First-principles data

| formula | space group | functional | conduction-band effective mass [m_0] |
|---|---|---|---|
| C10H10O2S2 | C2/c | r2SCAN+rVV10 | 2.60 |
| Rb8OBr3Cl3 | R-3m, No. 166 | r2SCAN+rVV10 | 0.53 |
| Ca2SeH2 | P-3m1, No. 164 | BEEF-vdW | 0.62 |
| ordered Ba0.5Sr0.5Si2 | Pnma, No. 62 | r2SCAN | 0.57 |
| CaInAlCl6 | P312, No. 149 | LDA | 0.79 |
| Li5AsS4Br2 | Amm2, No. 38 | r2SCAN | 1.40 |
| KSrMnCl5 | C2/c, No. 15 | r2SCAN+U+rVV10 | 0.47 |
| CaZn2WN4 | Pmn21, No. 31 | r2SCAN | 0.86 |